Computed values

* Pt2Ag5 [C2/m]: DFT (PBEsol) bulk modulus 156 GPa
* Li$_2$BaP$_2$O$_7$ [C2/c]: DFT (r2SCAN) bulk modulus 62 GPa
* Sr$_2$In$_2$Si$_2$PN$_5$ [P1]: DFT (PBEsol) bulk modulus 111 GPa
* Ca$_2$SnSe$_3$ [Immm]: r2SCAN+rVV10 bulk modulus 54 GPa
* Ba$_5$Te$_3$I$_3$ [C2/m]: DFT (r2SCAN) bulk modulus 21 GPa
* ReFe2In [Fm-3m]: DFT (LDA) bulk modulus 257 GPa
* NaLiHSiB$_3$O$_8$ [P2$_1$/c]: DFT (r2SCAN) bulk modulus 58 GPa
* CdAlPSe [R3m]: DFT (PBEsol) bulk modulus 68 GPa
* CsTlHg$_2$Se$_4$ [I222]: r2SCAN+rVV10 bulk modulus 18 GPa
* B$_2$CSe [I-42d]: SevenNet-l3i5 (machine-learned potential) bulk modulus 236 GPa
* CaSc4In5 [P4/mmm]: DFT (r2SCAN) bulk modulus 62 GPa
* MgCoZn$_{11}$ [C2/m]: DFT (r2SCAN) bulk modulus 91 GPa
* C$_4$H$_{10}$CaN$_2$O$_{10}$ [C2/c]: r2SCAN+rVV10 bulk modulus 29 GPa
* SrCa(SO$_4$)$_2$ [P-3m1]: DFT (r2SCAN) bulk modulus 64 GPa
* Rb$_2$CaP$_2$O$_6$ [R-3m]: DFT (r2SCAN) bulk modulus 71 GPa
* Mg$_2$PdZn [P4/mmm]: DFT (r2SCAN) bulk modulus 77 GPa
* Hg3BeSeTe3 [Pmm2]: DFT (PBEsol) bulk modulus 48 GPa
* Cu$_3$ZnGe [R-3m]: DFT (r2SCAN) bulk modulus 110 GPa
* BaAl$_2$P$_2$ [P2$_1$/m]: DFT (r2SCAN) bulk modulus 54 GPa
* WFe$_5$ [P-62m]: DFT (PBEsol) bulk modulus 317 GPa
* Hf$_4$C$_3$N [R-3m]: DFT (r2SCAN) bulk modulus 252 GPa
* Ba3P14 [P21/c]: DFT (r2SCAN) bulk modulus 23 GPa
* Bi2MgO5 [Cmcm]: DFT (r2SCAN) bulk modulus 106 GPa
* Y2SbSe [P4/mmm]: hybrid DFT (HSE06) bulk modulus 72 GPa
* SrLaCuO4 [I4mm]: DFT (r2SCAN) bulk modulus 147 GPa
* Y$_4$Ge$_5$Si$_2$ [P2/m]: DFT (r2SCAN) bulk modulus 83 GPa
* cubic CsMnF$_3$: r2SCAN+U bulk modulus 68 GPa
* TaWN [P3m1]: PET-OMAD-S (machine-learned potential) bulk modulus 302 GPa
* Ti2V2Ni [I4/mmm]: DFT (r2SCAN) bulk modulus 166 GPa
* PdPb$_2$Se [R-3m]: r2SCAN+rVV10 bulk modulus 65 GPa
* NaBH$_4$ [P4$_2$/nmc]: LAK bulk modulus 25 GPa; vs observed: bulk modulus 22.2 GPa (tetragonal)
* BaTi$_3$O$_7$ [C2/c]: DFT (r2SCAN) bulk modulus 124 GPa